Calculated properties

r2SCAN+rVV10 predicts that Ag4Cs3C16Cl7 (space group #6) has a net magnetic moment of 0.00 μB/atom.
r2SCAN gives Ga3CuLa (space group #107) a net magnetic moment of 0.00 μB/atom.